crystal & symmetry & functional & result \\
\hline
RbAg2BiBr6 & R3 & r2SCAN+rVV10 & cell volume (hexagonal axes) 956.4 Å³; number of atoms in the cell 30; volume per atom 31.88 Å³ \\
C₅H₈BrIN₂OS & P-1 & r2SCAN+rVV10 & cell volume 486.0 Å³; number of formula units Z 2 \\